First-principles data

- HfTiSi2 in Pmc21: DFT-PBE volume of the conventional unit cell (8 atoms) 129.6 Å³
- Ga4PAs3 in P-43m, No. 215: GFN1-xTB (tight binding) volume of the conventional unit cell (8 atoms) 188.8 Å³
- Fe2PtB2 in P4/mbm: DFT-PBEsol volume of the conventional unit cell 95.37 Å³, number of atoms in the cell 10
- cubic Laves phase LaRh2: hybrid DFT (HSE06) volume of the conventional unit cell 442.8 Å³, number of formula units Z 8, volume per atom 18.45 Å³
- Zr5Zn in P4/mmm, No. 123: DFT (r2SCAN) volume of the conventional unit cell (6 atoms) 130.6 Å³
- Ca6Sn2NF in Fm-3m, No. 225: DFT (LDA) volume of the conventional unit cell (40 atoms) 872.9 Å³, volume per atom 21.82 Å³
- CdGe2ZnO4 in Pm, No. 6: SCAN+rVV10 volume of the conventional unit cell (8 atoms) 111.7 Å³, volume per atom 13.96 Å³
- MgPdAu6 in Fmmm: DFT-PBEsol volume of the conventional unit cell (32 atoms) 532.0 Å³, volume per atom 16.62 Å³
- cubic BP: WC volume of the conventional unit cell (Z = 4) 94.21 Å³
- SiB2O5 in P3121: DFT (r2SCAN) volume of the conventional unit cell 255.8 Å³, number of atoms in the cell 24
- CrRuTe3 in C2/m, No. 12: r2SCAN+rVV10 volume of the conventional unit cell (20 atoms) 460.6 Å³, volume per atom 23.03 Å³
- Rb2Ni2(SO4)3 in P2_13, No. 198: r2SCAN+U volume of the conventional unit cell 982.7 Å³, number of atoms in the cell 76, volume per atom 12.93 Å³